When Na3Ba2NpO6 in C2/m is calculated with r2SCAN meta-GGA, the volume is 17.1 Å³/atom.

When Tl2Au2Se3S in Amm2 (+2.4% uniaxial strain along [010]) is calculated with HSE06 hybrid DFT, the energy relative to the unstrained cell is 1.215 meV/atom and the uniaxial stress, positive in tension is 0.582 GPa.

When the BiAuTe3Cl (0001) surface in P-3m1 is calculated with r²SCAN+D4, the surface energy is 0.09 J/m2.

When LuHI2 in P63/mmc is calculated with r²SCAN+rVV10, the formation energy is -1.28 eV/atom.